Measurements on CCsNS (Pnma) find a density of 2.98 g/cm³ (orthorhombic). When CCsNS (Pnma, no. 62) is calculated with r2SCAN, the ρ is 2.97 g/cc, the energy above the convex hull of competing phases is 7 meV per atom and the energy of cohesion is 4.57 eV atom⁻¹.